First-principles data

At the PET-OMAD-S (machine-learned potential) level, TiNiGeSi (Pmn21) shows a unit cell volume of 106.6 Å³, a number of formula units Z of 2 and a volume per atom of 13.33 Å³.
According to DFT-PBE, CaIrB (Cmce) has a volume of the conventional unit cell of 436.6 Å³ and a number of atoms in the cell of 24.
According to r2SCAN+rVV10, KSrCa3Co8GaGe7 (I4mm) has a conventional cell volume of 778.7 Å³ and a number of formula units Z of 2.
At the PBE+D3(BJ) level, TaZrS4 (P2/m) shows a volume of the conventional unit cell (6 atoms) of 119.1 Å³.